Simulation summary

Bi₄O₇ in P1̄, No. 2; r2SCAN+D4; unit cell volume (Z = 2) 339.7 Å³; volume per atom 15.44 Å³